At the r2SCAN+rVV10 level, BaAtF (P4/nmm, No. 129) shows an in-plane electron effective mass m*_ab of 0.37 m_0 and a m_e* along c of 1.1 m_0.
According to r2SCAN+rVV10, a-Ge0.16As0.09P0.07Se0.68 (remark: a learned potential made the glass) has a specific heat capacity in the harmonic approximation at 100 K of 0.222 J g⁻¹ K⁻¹, a specific heat capacity in the harmonic approximation at 150 K of 0.269 J g⁻¹ K⁻¹, a specific heat capacity in the harmonic approximation at 200 K of 0.293 J g⁻¹ K⁻¹, a specific heat capacity in the harmonic approximation at 250 K of 0.307 J g⁻¹ K⁻¹, a specific heat capacity in the harmonic approximation at room temperature of 0.315 J g⁻¹ K⁻¹ and a specific heat capacity in the harmonic approximation at 400 K of 0.324 J g⁻¹ K⁻¹.
According to LDA, Ti2InC (titanium indium carbide) (P63/mmc, No. 194) ((10-10) plane strained biaxially by +3.6%, remaining dimensions unchanged) has a calculated bandgap energy of 0.00 eV. When unstrained Ti2InC (P63/mmc) is measured, the band gap is 0 eV (a metal, no gap).
At the r2SCAN+U level, Fe2BP3O12 (P63/m) shows a bulk-to-shear modulus ratio of 1.56, a compressional wave velocity of 6.49 km/s, a shear wave velocity of 3.82 km/s, an average elastic wave velocity v_m of 4.23 km/s, a characteristic Debye temperature Θ of 557 K and a minimum lattice thermal conductivity of 1.5 W/(m·K).
At the r²SCAN level, ZnV2O6 (zinc vanadium oxide) (Amm2, No. 38) (pressurized to 4 GPa) shows a lowest zone-centre optic mode frequency (negative when imaginary) of -51.59 cm-1, an average high-frequency dielectric constant of 3.900 and an orientationally averaged refractive index in the long-wavelength limit of 1.975.
According to r2SCAN+rVV10, LiAlGe(110) (F-43m) with an InN(11-20) (P63mc) overlayer has a separation work of 1.48 J/m^2, a shortest interatomic distance across the interface of 1.84 Å and an interfacial dipole energy of 0.75 eV.
According to r2SCAN+rVV10, vacancy-ordered double perovskite PdRb2Br6 has a 4p-projected electron count per Rb site in the occupied bands of 6.0, an occupied Rb 4p band center relative to the valence band maximum of -9.21 eV, a 4d-projected electron count per Pd site in the occupied bands of 8.5, an occupied Pd 4d band center relative to the valence band maximum of -3.56 eV, a 4p-projected electron count per Br site in the occupied bands of 5.4 and an occupied Br 4p band center relative to the valence band maximum of -1.58 eV.
According to r²SCAN, the Zr-Mn-Al compound Zr3Mn2Al (P4/mmm, No. 123) has a log-log slope of magnetic moment versus volume of 0.84 and a bulk modulus (K) of 91.9 GPa.
According to r2SCAN+rVV10, the (316) facet of Mn4SnTe2 (manganese tin telluride) (I4/mmm, No. 139) has a surface energy σ of 0.89 J/m^2.
At the r2SCAN+rVV10 with HSE06 band edges level, CdSe(10-10) (P63mc) grown on BaO2(110) (I4/mmm) shows a valence-band edge of CdSe above that of BaO2 of 0.127 eV and a conduction-band edge of CdSe above that of BaO2 of -2.27 eV.
At the HSE06 level, a N atom occupying an O lattice site neighboring a F interstitial (N_O–F_i) in monoclinic HfO2 (P21/c, No. 14) (remark: N_O–F_i(+4) can rearrange into a lower defect; the host may rearrange around N_O–F_i(+4); N_O–F_i can rearrange into a lower defect) shows a magnetic moment (q = +4) of 0 μB.
At the r²SCAN level, the Y-Au-Sn compound Y2Au2Sn3 (Cmcm, No. 63) shows a width of the hyperbolic region of 0.00 eV and a mean ε2 over 800–2500 nm (interband only, no Drude term) of 48.
According to mBJ, Mg3WN4 (C2/m) (-0.5% biaxial strain in the (001) plane) has an electron effective mass m* of 1.49 m_0.
At the r²SCAN level, the 193Ir Mössbauer effect in Sr-Ir-Cu compound SrIrCu (Imma, No. 74) shows an Ir Mössbauer isomer shift with respect to iridium metal of 1.11 mm/s.
At the r2SCAN with HSE06's shift level, amorphous Sb34In14S52 (remark: a learned potential made the glass; this method failed a lab check: Tauc gap, between like materials) shows a calculated E_g (Tauc) of 0.897 eV.
At the r²SCAN level, the Y-Pt-Al compound Y2PtAl8 (P4/mmm, No. 123) shows a calculated bandgap energy of 0.00 eV.